First-principles data

Ba4FeRuO8 (Cmmm) | r2SCAN+U | rms displacement u$_{rms}$ of Ba along [100] at T = 298 K 0.081 Å | r.m.s. amplitude of vibration of barium parallel to the b axis at 298 K 0.073 Å | root-mean-square displacement of barium along the c axis at 298 K 0.082 Å | rms displacement u$_{rms}$ of Fe along [100] at T = 298 K 0.075 Å | r.m.s. amplitude of vibration of iron parallel to the b axis at 298 K 0.069 Å | root-mean-square displacement of iron along the c axis at 298 K 0.075 Å
KNiAsO4 (R-3) | r2SCAN+U | root-mean-square displacement of potassium along the c axis at 298 K 0.100 Å | u$_{rms}$,⊥c(K, 298 K) 0.129 Å | root-mean-square displacement of nickel along the c axis at 298 K 0.084 Å | u$_{rms}$,⊥c(Ni, 298 K) 0.071 Å | root-mean-square displacement of arsenic along the c axis at 298 K 0.070 Å | u$_{rms}$,⊥c(As, 298 K) 0.071 Å
Sc$_{11}$Ge$_{10}$ (I4/mmm, No. 139) | r²SCAN | root-mean-square displacement of scandium along the c axis at 298 K 0.084 Å | u$_{rms}$,⊥c(Sc, 298 K) 0.084 Å | root-mean-square displacement of germanium along the c axis at 298 K 0.094 Å | u$_{rms}$,⊥c(Ge, 298 K) 0.080 Å
SrInF$_{5}$ (C2/c, No. 15) | r²SCAN | rms displacement u$_{rms}$ of Sr along [100] at T = 298 K 0.082 Å | r.m.s. amplitude of vibration of strontium parallel to the b axis at 298 K 0.086 Å | root-mean-square displacement of strontium along the c axis at 298 K 0.099 Å | rms displacement u$_{rms}$ of In along [100] at T = 298 K 0.077 Å | r.m.s. amplitude of vibration of indium parallel to the b axis at 298 K 0.072 Å | root-mean-square displacement of indium along the c axis at 298 K 0.072 Å
LaZn$_{3}$As$_{3}$ (Pnma, No. 62) | r²SCAN | rms displacement u$_{rms}$ of La along [100] at T = 298 K 0.116 Å | r.m.s. amplitude of vibration of lanthanum parallel to the b axis at 298 K 0.083 Å | root-mean-square displacement of lanthanum along the c axis at 298 K 0.097 Å | rms displacement u$_{rms}$ of Zn along [100] at T = 298 K 0.112 Å | r.m.s. amplitude of vibration of zinc parallel to the b axis at 298 K 0.104 Å | root-mean-square displacement of zinc along the c axis at 298 K 0.114 Å
Rb$_{2}$Li$_{2}$SiO$_{4}$ (P$\bar{1}$, No. 2) | r²SCAN | rms displacement u$_{rms}$ of Rb along [100] at T = 298 K 0.128 Å | r.m.s. amplitude of vibration of rubidium parallel to the b axis at 298 K 0.132 Å | root-mean-square displacement of rubidium along the c axis at 298 K 0.134 Å | rms displacement u$_{rms}$ of Li along [100] at T = 298 K 0.109 Å | r.m.s. amplitude of vibration of lithium parallel to the b axis at 298 K 0.105 Å | root-mean-square displacement of lithium along the c axis at 298 K 0.116 Å
BaCaFeN2 (C2/m) | r²SCAN | rms displacement u$_{rms}$ of Ba along [100] at T = 298 K 0.094 Å | r.m.s. amplitude of vibration of barium parallel to the b axis at 298 K 0.091 Å | root-mean-square displacement of barium along the c axis at 298 K 0.100 Å | rms displacement u$_{rms}$ of Ca along [100] at T = 298 K 0.092 Å | r.m.s. amplitude of vibration of calcium parallel to the b axis at 298 K 0.091 Å | root-mean-square displacement of calcium along the c axis at 298 K 0.098 Å
MgZnNiTi$_{3}$O$_{9}$ (P3, No. 143) | r2SCAN+U | root-mean-square displacement of magnesium along the c axis at 298 K 0.072 Å | u$_{rms}$,⊥c(Mg, 298 K) 0.072 Å | root-mean-square displacement of zinc along the c axis at 298 K 0.082 Å | u$_{rms}$,⊥c(Zn, 298 K) 0.075 Å | root-mean-square displacement of nickel along the c axis at 298 K 0.066 Å | u$_{rms}$,⊥c(Ni, 298 K) 0.065 Å
w-boron nitride (P6$_{3}$mc, No. 186) | r²SCAN | root-mean-square displacement of boron along the c axis at 298 K 0.048 Å | u$_{rms}$,⊥c(B, 298 K) 0.048 Å | root-mean-square displacement of nitrogen along the c axis at 298 K 0.043 Å | u$_{rms}$,⊥c(N, 298 K) 0.044 Å
LaInPO (R$\bar{3}$m, No. 166) | r²SCAN | root-mean-square displacement of oxygen along the c axis at 298 K 0.086 Å | u$_{rms}$,⊥c(O, 298 K) 0.087 Å
NaSn$_{2}$Cl$_{5}$ (Pnnm, No. 58) | r2SCAN+rVV10 | rms displacement u$_{rms}$ of Na along [100] at T = 298 K 0.206 Å | r.m.s. amplitude of vibration of sodium parallel to the b axis at 298 K 0.167 Å | root-mean-square displacement of sodium along the c axis at 298 K 0.149 Å | rms displacement u$_{rms}$ of Sn along [100] at T = 298 K 0.143 Å | r.m.s. amplitude of vibration of tin parallel to the b axis at 298 K 0.149 Å | root-mean-square displacement of tin along the c axis at 298 K 0.157 Å
Rb3Ru2Cl9 (P63/mmc) | r2SCAN+rVV10 | root-mean-square displacement of rubidium along the c axis at 298 K 0.153 Å | u$_{rms}$,⊥c(Rb, 298 K) 0.162 Å | root-mean-square displacement of ruthenium along the c axis at 298 K 0.113 Å | u$_{rms}$,⊥c(Ru, 298 K) 0.109 Å | root-mean-square displacement of chlorine along the c axis at 298 K 0.141 Å | u$_{rms}$,⊥c(Cl, 298 K) 0.143 Å